DFT results

We ran r2SCAN with HSE06 band edges on copper on the yttrium site in YCuSe₂ (C2/m, no. 12) (remark: further charges may be stable) and found that its no. of unpaired e⁻ (charge -1) is 1 and its no. of unpaired e⁻ (charge -2) is 0.00.
When substitutional magnesium on the copper site in kiddcreekite (Cu₆SnWS₈) is calculated with r2SCAN with HSE06 band edges (remark: further charges may be stable), the no. of unpaired e⁻ (charge +1) is 0.00 and the no. of unpaired e⁻ (charge 0) is 1.
We ran r2SCAN with HSE06 band edges on a vacant aluminum site in ordered CuGa₀.₅Al₀.₅SeS (C2, no. 5) (remark: further charges may be stable) and found that its no. of unpaired e⁻ (charge 0) is 1, its no. of unpaired e⁻ (charge -1) is 2 and its no. of unpaired e⁻ (charge -3) is 0.00.
When substitutional nitrogen on the antimony site in half-Heusler TaRuSb is calculated with r2SCAN with HSE06 band edges (remark: further charges may be stable), the no. of unpaired e⁻ (charge +4) is 0.00, the no. of unpaired e⁻ (charge +1) is 1, the no. of unpaired e⁻ (charge 0) is 0.00, the no. of unpaired e⁻ (charge -1) is 1, the no. of unpaired e⁻ (charge -2) is 0.00 and the no. of unpaired e⁻ (charge -3) is 1.
We ran r2SCAN with HSE06 band edges on silicon on the nitrogen site in orthorhombic CaSiN₂ (site 8c at 0.15 0.72 0.04) (remark: further charges may be stable) and found that its no. of unpaired e⁻ (charge +3) is 0.00, its no. of unpaired e⁻ (charge +1) is 0.00, its no. of unpaired e⁻ (charge 0) is 1 and its no. of unpaired e⁻ (charge -1) is 0.00.
We ran r2SCAN with HSE06 band edges on a zinc interstitial in Mg₂ZnO₃ (Cmc2₁, no. 36) (remark: further charges may be stable) and found that its no. of unpaired e⁻ (charge +2) is 0.00 and its no. of unpaired e⁻ (charge +1) is 1.
When substitutional lanthanum on the calcium site in Ba₂CaC₆O₆N₆ (R3̄, no. 148) is calculated with r2SCAN with HSE06 band edges (remark: further charges may be stable), the no. of unpaired e⁻ (charge +1) is 0.00, the no. of unpaired e⁻ (charge -1) is 0.00, the no. of unpaired e⁻ (charge -2) is 1 and the no. of unpaired e⁻ (charge -3) is 0.00.
When substitutional aluminum on the tin site in In₂SnO₅ (Cmcm, no. 63) is calculated with r2SCAN with HSE06 band edges (remark: further charges may be stable), the no. of unpaired e⁻ (charge +1) is 0.00, the no. of unpaired e⁻ (charge 0) is 1 and the no. of unpaired e⁻ (charge -1) is 0.00.
We ran r2SCAN with HSE06 band edges on interstitial H in SrSeO4 (P21/c) and found that its no. of unpaired e⁻ (charge +1) is 0.00, its no. of unpaired e⁻ (charge 0) is 1 and its no. of unpaired e⁻ (charge -1) is 0.00.
When Mo vacancy in Bi2Mo3O12 (P21/c) (site 4e at 0.26 0.13 0.8) is calculated with r2SCAN with HSE06 band edges, the no. of unpaired e⁻ (charge -6) is 0.00.
When a magnesium interstitial in calcium ferrite-type MgAl₂O₄ is calculated with r2SCAN with HSE06 band edges (remark: further charges may be stable), the no. of unpaired e⁻ (charge +2) is 0.00, the no. of unpaired e⁻ (charge +1) is 1 and the no. of unpaired e⁻ (charge 0) is 0.00.
We ran r2SCAN with HSE06 band edges on potassium on the zinc site in Ruddlesden-Popper K₃Zn₂F₇ (remark: further charges may be stable) and found that its no. of unpaired e⁻ (charge 0) is 1 and its no. of unpaired e⁻ (charge -1) is 0.00.
We ran r2SCAN+rVV10 with HSE06 band edges on substitutional oxygen on the phosphorus site in ordered InAs₀.₅P₀.₅ (I4̄2d, no. 122) and found that its no. of unpaired e⁻ (charge +1) is 0.00 and its no. of unpaired e⁻ (charge 0) is 1.
When oxygen on the fluorine site in Li₂B₆O₉F₂ (Cc, no. 9) (site 4a at 0.27 0.36 0.15) is calculated with r2SCAN with HSE06 band edges, the no. of unpaired e⁻ (charge 0) is 1 and the no. of unpaired e⁻ (charge -1) is 0.00.
When substitutional aluminum on the germanium site in α-GeSe is calculated with r2SCAN+rVV10 with HSE06 band edges, the no. of unpaired e⁻ (charge +1) is 0.00, the no. of unpaired e⁻ (charge 0) is 1 and the no. of unpaired e⁻ (charge -1) is 0.00.
When substitutional cadmium on the silicon site in α-quartz SiO₂ (P3₂21, no. 154) is calculated with r2SCAN with HSE06 band edges (remark: further charges may be stable), the no. of unpaired e⁻ (charge 0) is 2, the no. of unpaired e⁻ (charge -1) is 1 and the no. of unpaired e⁻ (charge -2) is 0.00.